Simulation summary

film of Ir(111) on AlF₃(01−12) (rhombohedral trifluoride structure) | r2SCAN+rVV10 (remark: this method failed a lab check: a work of adhesion's change between two substrates) | interfacial work of separation 0.42 J m-2 | metal–substrate work of adhesion Wa (not exceeding 2σ_metal) 0.42 J m-2 | Young–Dupré contact angle 149 deg
amorphous Si₁₅.₃Ta₁₄.₁Al₁.₉O₆₈.₇ | a learned potential | density 4.364 g/cm^3 | atomic density 63.645 atoms/nm³ | average coordination number of the cations 4.547
Hf₃MnPt₁₂ (P4/mmm) | r2SCAN with spin–orbit coupling | magnetic anisotropy constant K -0.47 MJ/m³ | anisotropy energy E_ani -0.74 meV per magnetic atom | magnetization due to electron spin 0.23 T
Al2Si2O5(OH)4 (Cc) | r2SCAN+rVV10 | number of electrons in occupied 3p states per Al atom 0.7 | occupied Al 3p band centre relative to the VBM -3.74 eV | number of electrons in occupied 1s states per H atom 0.3 | occupied H 1s band centre relative to the VBM -5.49 eV | number of electrons in occupied 3p states per Si atom 0.9 | occupied Si 3p band centre relative to the VBM -5.00 eV
CrCo₂Pd₆ (Fmmm) | r2SCAN with spin–orbit coupling | orbital moment μL of Co for b-axis magnetisation 0.091 μ_B | Co orbital moment for magnetization along the c axis 0.075 μ_B
film of Ga(010) on Al-terminated V₂AlC(0001) (211 MAX structure) | r2SCAN+rVV10 | interfacial work of separation 2.03 J m-2 | metal–substrate work of adhesion Wa (not exceeding 2σ_metal) 2.03 J m-2 | metal–substrate distance 2.30 angstrom
NbPt₃Zn₂ (P4/mmm) | DFT-r2SCAN | ⟨q_Bader⟩(Nb) 1.23 e | ⟨q_Bader⟩(Pt) -0.83 e | ⟨q_Bader⟩(Zn) 0.63 e
NaC₂N₃ (P2₁/c) | DFT-r2SCAN | ⟨q_Bader⟩(Na) 0.89 e | ⟨q_Bader⟩(C) 1.67 e | ⟨q_Bader⟩(N) -1.41 e
GdRuO₃ (Pnma) | DFT-r2SCAN | average Bader volume of Gd 13.5 Å3 | average Bader volume of Ru 11.7 Å3 | average Bader volume of O 11.1 Å3
ScGa3Al2 (Cmmm) | DFT-r2SCAN | number of electrons in occupied 3d states per Sc atom 2.1 | normalized first moment of the occupied Sc 3d projected density of states about EF -2.31 eV | number of electrons in occupied 4s states per Ga atom 1.1 | normalized first moment of the occupied Ga 4s projected density of states about EF -6.28 eV | number of electrons in occupied 4p states per Ga atom 2.1 | normalized first moment of the occupied Ga 4p projected density of states about EF -4.04 eV
WCu5 (R32) | DFT-PBEsol | net magnetization 0.10 Bohr magnetons per atom
TiSnTe₄ (P2/m) | r2SCAN+rVV10 | layer thickness z_max − z_min from atomic coordinates 3.46 angstrom | bulk interlayer spacing 6.54 angstrom | minimum interatomic separation between neighbouring layers 3.66 angstrom
Ca₂Ta₂O₇ (C2/m), vacancy on the O sublattice (V_O), site 4i at 0.43 0 0.71 | r2SCAN with HSE06 band edges | number of unpaired electrons in the +2 charge state 0.00 | number of unpaired electrons in the +1 charge state 1 | number of unpaired electrons in the 0 charge state 0.00 | number of unpaired electrons in the -1 charge state 1 | number of unpaired electrons in the -2 charge state 0.00
Ca2Ag2Au3 (C2/m) | DFT-r2SCAN (remark: metallic, and in good metals electrons carry most of the heat) | bulk/shear modulus ratio 3.09 | longitudinal sound velocity 3.28 km s⁻¹ | transverse acoustic velocity 1.56 km s⁻¹ | average sound speed v_avg 1.75 km s⁻¹ | Debye temperature TD 188 K | κL,min 0.46 W m⁻¹ K⁻¹
SrMgCu (P4/nmm) | DFT-r2SCAN | c-axis resistivity scaling figure of merit (ρ0λ) 25.07 10⁻¹⁶ Ω m²
MnAuSe₂ (Ibam) | r2SCAN+rVV10 | enthalpy of formation -0.43 eV per atom